First-principles data

## La2Sr4Sb3O2 [I4/mmm, No. 139]
r²SCAN+rVV10 results
CIELAB lightness L*: 63
CIELAB a*: -4
CIE b*: -2
CIELAB chroma C*: 5

## CaCuNiO4 [Pnma]
r2SCAN results
ΔHf: -1.6 eV atom⁻¹

## Cu2Te2O5Br2 [P-4], at 600 K
r2SCAN results
phonon frequency at 50% of cumulative κ_lat (grain size 100 nm): 29 cm-1
phonon frequency at 90% of cumulative κ_lat (grain size 100 nm): 238 cm-1

## V4SiTe4S4 [F-43m, No. 216]
HSE06 results
calculated Eg (direct): 0.89 eV